First-principles data

PET-OMat-S (machine-learned potential) predicts that MoSiC<sub>2</sub> [P3m1, #156] has a cell volume of 46.49 Å³ and a number of atoms in the cell of 4.